Calculated properties

rVV10 run on InSe (C2/m, #12) (remark: doubtful: it relaxed to a cell whose proportions differ from the given one's by over 8%) finished: calculated minimum direct energy gap = 0.945 eV [expt.: InSe (layered): smallest direct gap 1.42 eV (optical)]
HISS run on Sn2Pb3Se4Te (R3m, #160), sheared by +2.25% between the [0001] and [1-100] axes finished: calculated minimum direct energy gap = 0.596 eV